{"formula": "YRh2P2", "sg": "P4/nmm", "xc": "r2SCAN", "stiffness matrix element C11 [GPa]": 233, "stiffness matrix element C12 [GPa]": 141, "stiffness matrix element C13 [GPa]": 141, "stiffness matrix element C33 [GPa]": 272, "stiffness matrix element C44 [GPa]": 70.4, "stiffness matrix element C66 [GPa]": 67.0}